Computed values

r2SCAN, with independent particles predicts that rhombohedral Sc5N4 in #166 has a film's extinction coefficient k at 365 nm of 0.88 and a film's refractive index n at 365 nm of 2.77.